DFT results

ScBiS2, (010) slab, about 7 Å thick ({11-20} on the underlying hexagonal axes), with Y for the outermost Sc | DFT-PBEsol | average nearest-neighbour interatomic distance 2.592 Å | thickness between the outermost atoms 5.749 Å | distance from a substituted site to the nearest host atom in the film 2.557 Å
cubic Hf3VN (Pm-3m), on the lattice of Hf3TaN | DFT-r2SCAN | average nearest-neighbour interatomic distance 2.399 Å | average distance from the V site to its 12 nearest neighbors 3.134 Å
Au2Cu (I4/mmm), (001) surface, 21.9 Å film | DFT-r2SCAN | average nearest-neighbour interatomic distance 2.679 Å | film thickness (nucleus to nucleus) 20.86 Å | shortest interatomic distance 2.659 Å
orthorhombic ordered Be2Zr0.5Ti0.5 (Immm), +1% biaxial strain in the (001) plane, other dimensions held | DFT-r2SCAN | average nearest-neighbour interatomic distance 2.317 Å | smallest first-neighbour distance of titanium 2.594 Å | longest center-to-vertex distance in the Ti coordination polyhedron 3.097 Å
tetragonal Cs2TiClBr5 (I4mm), on the lattice of Cs2HfClBr5 | DFT-r2SCAN | average nearest-neighbour interatomic distance 2.782 Å | average distance from the Ti site to its 6 nearest neighbors 2.499 Å
orthorhombic SrSc2O4 (strontium scandate) (Ama2), +1% biaxial strain in the (010) plane, other dimensions held | DFT-r2SCAN | average nearest-neighbour interatomic distance 2.039 Å | smallest first-neighbour distance of strontium 2.448 Å | longest center-to-vertex distance in the Sr coordination polyhedron 2.775 Å
trigonal In2Al2PBi3 (P3m1), on the lattice of In2Al2PSb3 | DFT-r2SCAN | average nearest-neighbour interatomic distance 2.603 Å | average distance from the Bi site to its 4 nearest neighbors 2.737 Å
TiCo2Al (Imm2), (100) surface, 9.2 Å film | DFT-PBEsol | average nearest-neighbour interatomic distance 2.401 Å | film thickness (nucleus to nucleus) 7.923 Å | shortest interatomic distance 2.337 Å
tetragonal MgScZr2 (P4mm), (110) surface, 8.9 Å film | DFT-r2SCAN | average nearest-neighbour interatomic distance 3.052 Å | film thickness (nucleus to nucleus) 6.964 Å | shortest interatomic distance 2.959 Å
cubic TaRuCoGa (F-43m), (110) surface, 6.4 Å film | DFT-PBEsol | average nearest-neighbour interatomic distance 2.519 Å | film thickness (nucleus to nucleus) 4.631 Å | shortest interatomic distance 2.455 Å
orthorhombic WReO6 (Amm2), atomically thin sheet, 2 layers | rev-vdW-DF2 | average nearest-neighbour interatomic distance 1.818 Å | thickness between the outermost atoms 13.47 Å | avg. interlayer spacing 7.149 Å
Mn5Fe2 (C2/c), (001) surface, 9.4 Å film | DFT-PBEsol (remark: doubtful) | average nearest-neighbour interatomic distance 2.356 Å | film thickness (nucleus to nucleus) 8.808 Å | shortest interatomic distance 2.330 Å
fluorite protactinium(IV) oxide, (110) surface, 9.5 Å film | DFT-r2SCAN | average nearest-neighbour interatomic distance 2.280 Å | film thickness (nucleus to nucleus) 7.609 Å | shortest interatomic distance 2.211 Å
tetragonal WNi7 (I4/mmm), on the lattice of WPd7 | DFT-r2SCAN | average nearest-neighbour interatomic distance 2.657 Å | average distance from the Ni site to its 12 nearest neighbors 2.786 Å
hexagonal FeCo5 (P-62m), (10-10) surface, 14.8 Å film | DFT-PBEsol | average nearest-neighbour interatomic distance 2.403 Å | film thickness (nucleus to nucleus) 13.38 Å | shortest interatomic distance 2.342 Å
tetragonal BaAg2GaSn (P4/nmm), (100) surface, 4.7 Å film | DFT-r2SCAN | average nearest-neighbour interatomic distance 2.785 Å | film thickness (nucleus to nucleus) 2.648 Å | shortest interatomic distance 2.574 Å